Compound  Space group  Functional  Result
PdPt5Cu4  No. 123  DFT (r2SCAN)  unit cell volume 138.0 Å³; number of formula units Z 1; volume per atom 13.80 Å³
InAl6P6As  R3m  DFT-PBEsol  unit cell volume (hexagonal axes) 900.8 Å³; number of formula units Z 3; volume per atom 21.45 Å³
TiSi2C3  No. 25  PET-OMAD-S (machine-learned potential)  unit cell volume (12 atoms) 134.7 Å³
ZnPS3  No. 148  PBEsol+D3(BJ)  unit cell volume (hexagonal axes, 30 atoms) 548.4 Å³